Within DFT (PBEsol), Tl4PbTe3 (I4/mcm) is found to have a volume of the conventional unit cell of 999.4 Å³, a number of atoms in the cell of 32 and a volume per atom of 31.23 Å³.